Simulation summary

r2SCAN+rVV10 predicts that CuSn3As5 in Cm has a volume of the conventional unit cell of 3576 Å³, a number of formula units Z of 16 and a volume per atom of 24.83 Å³.
r2SCANh predicts that TaO5As in C2 has a volume of the conventional unit cell of 172.9 Å³ and a number of formula units Z of 2.
r2SCAN+rVV10 predicts that KRbGeSeS2 in C2/m has a volume of the conventional unit cell (24 atoms) of 721.7 Å³ and a volume per atom of 30.07 Å³.
MACE-MPA-0 (machine-learned potential) gives cobalt(III) sulfide in R-3c a volume of the conventional unit cell (hexagonal axes) of 424.9 Å³, a number of atoms in the cell of 30 and a volume per atom of 14.16 Å³.
r2SCAN predicts that NbMo5W in Pm has a volume of the conventional unit cell of 224.1 Å³ and a number of atoms in the cell of 14.
r2SCAN+rVV10 gives PtTb6I10 in P-1 a volume of the conventional unit cell of 631.7 Å³ and a number of formula units Z of 1.
PET-OMat-S (machine-learned potential) predicts that Ga8P2As4BiSb in I-42m has a volume of the conventional unit cell (Z = 2) of 796.0 Å³ and a volume per atom of 24.88 Å³.
SevenNet-0 (machine-learned potential) gives TiHfGe2O8 in Imm2 a volume of the conventional unit cell (24 atoms) of 258.2 Å³.
HSE06 predicts that ZrCrAs2 in P-3m1 has a volume of the conventional unit cell of 75.04 Å³ and a number of formula units Z of 1.
PBEsol gives MgCd3SeTe3 in Amm2 a volume of the conventional unit cell (16 atoms) of 518.8 Å³ and a volume per atom of 32.42 Å³.
PET-OMAD-S (machine-learned potential) predicts that Pb4Sn3S7 in Imm2 has a volume of the conventional unit cell (28 atoms) of 694.7 Å³.
rev-vdW-DF2 gives indium selenoiodide in P3m1 a volume of the conventional unit cell (Z = 1) of 93.66 Å³ and a volume per atom of 31.22 Å³.
r2SCAN predicts that ZnCu2SiS3Se in Cm has a volume of the conventional unit cell (Z = 2) of 298.3 Å³.
PBE predicts that GaInSb2 in P3m1 has a volume of the conventional unit cell of 266.2 Å³ and a number of formula units Z of 2.
PBEsol predicts that RuCa2N2 in I4/mmm has a volume of the conventional unit cell (10 atoms) of 154.2 Å³.
r2SCAN gives In2Lu2La2O in I4/mmm a volume of the conventional unit cell of 369.9 Å³, a number of formula units Z of 2 and a volume per atom of 26.42 Å³.
r2SCAN+rVV10 gives Lu2Br3 in C2/m a volume of the conventional unit cell of 595.6 Å³ and a number of formula units Z of 4.
LDA predicts that GeSi2N4 in P2_1/m has a volume of the conventional unit cell of 152.1 Å³ and a number of formula units Z of 2.
r2SCAN predicts that AlBN2 in Pna21 has a volume of the conventional unit cell of 127.5 Å³ and a number of formula units Z of 4.
PBEsol predicts that Al2MoW in Pmmm has a volume of the conventional unit cell of 60.33 Å³ and a number of atoms in the cell of 4.
PBE gives TiCoAg2Al2 in Amm2 a volume of the conventional unit cell (Z = 2) of 183.3 Å³.
LDA gives MgNi2Sb in Fm-3m a volume of the conventional unit cell (16 atoms) of 220.2 Å³.
r2SCAN predicts that CuMoTi2 in P4/mmm has a volume of the conventional unit cell (Z = 1) of 60.52 Å³.
PBE+D4 predicts that hexagonal antiperovskite Ba3NBi has a volume of the conventional unit cell of 348.7 Å³ and a number of formula units Z of 2.
r2SCAN predicts that Mn2LaSr3O8 in Amm2 has a volume of the conventional unit cell (28 atoms) of 368.5 Å³ and a volume per atom of 13.16 Å³.
PBE predicts that Al3Pt2 in P-3m1 has a volume of the conventional unit cell (Z = 1) of 82.53 Å³.
PET-OMat-S (machine-learned potential) gives AlTi2As3 in P-6m2 a volume of the conventional unit cell of 108.7 Å³, a number of atoms in the cell of 6 and a volume per atom of 18.12 Å³.
r2SCAN+rVV10 predicts that C14H16CdN2O6S in C2/c has a volume of the conventional unit cell of 1432 Å³ and a number of atoms in the cell of 160.
SevenNet-0 (machine-learned potential) gives Co6MoTa in P4/mmm a volume of the conventional unit cell of 95.08 Å³ and a number of atoms in the cell of 8.
PET-MAD-S 1.6 (machine-learned potential) predicts that Ru11Ta in R32 has a volume of the conventional unit cell (hexagonal axes) of 499.0 Å³ and a number of atoms in the cell of 36.
PBEsol predicts that CdGePAs in R3m has a volume of the conventional unit cell (hexagonal axes) of 290.4 Å³ and a number of atoms in the cell of 12.
r2SCAN gives TbZnPO in R-3m a volume of the conventional unit cell (hexagonal axes) of 396.7 Å³ and a number of atoms in the cell of 24.